Sr3AgGa2 (space group Cmmm) by DFT-r2SCAN => DOS at the Fermi level 0.58 per eV per atom